Computed values

compound	symmetry	case	functional	remark	result
CrW3O12	P1	-	r2SCAN meta-GGA	-	energy above the convex hull 60 meV per atom; crystal binding energy relative to isolated atoms 5.94 eV per atom; mass density 6.45 g/cm^3; energy of formation including the spin-orbit interaction -2.083 eV per atom
Ti2Co	Cmcm	-	r2SCAN meta-GGA	-	principal component of the electric field gradient at the cobalt site 1.61 ×10²¹ V/m²; EFG asymmetry (Co) 0.33; magnitude of e²qQ/h at the Co site 16.4 MHz; highest pure quadrupole resonance frequency of cobalt 3.47 MHz
Rb2Cd(SeO3)2	R-3m	Cd self-interstitial (Cd_i)	r2SCAN with HSE06 band edges	further charges may be stable	zero-phonon energy for electron capture at a centre of charge +1 3.16 eV; relaxation energy for electron capture in charge state +1 2.19 eV; vertical emission energy for radiative electron capture by the +1 state 0.96 eV; PL band width W(300 K) for electron capture by the +1 state 0.82 eV
CaBi(BF4)F6	P21/c	-	r2SCAN meta-GGA	-	B/G 2.27; vl 3.56 km s⁻¹; transverse acoustic velocity 1.87 km s⁻¹; average acoustic velocity 2.09 km s⁻¹; θ_Debye 259 K; lower limit of lattice thermal conductivity 0.70 W/(m·K)
CdZn2SeTe2	P3m1	+1.5% strain along the [11-20] axis, no transverse cell relaxation	WC	-	E_strained − E_unstrained 1.577 meV per atom; uniaxial normal stress (compression negative) 1.206 GPa
Ag2HgSiO4	Fmm2	-	r2SCAN meta-GGA	has imaginary modes; without LO-TO splitting	maximum zone-center phonon frequency (no LO-TO splitting) 892 cm⁻¹
Cs2AsH	Cmcm	-	r2SCAN+rVV10	-	B/G 2.95; vl 2.14 km s⁻¹; transverse acoustic velocity 1.03 km s⁻¹; average acoustic velocity 1.16 km s⁻¹; θ_Debye 101 K; lower limit of lattice thermal conductivity 0.20 W/(m·K)
CrNbO4	P2/c	(11-1) surface	r2SCAN meta-GGA	-	VBM depth below vacuum 6.29 eV